Calculated properties

SrF (space group P4/nmm)
functional: r²SCAN+rVV10
cell volume per atom: 27 A^3/atom

Sr₂AlSbSe₅ (space group Cmc2₁)
functional: r²SCAN+rVV10
cell volume per atom: 27 A^3/atom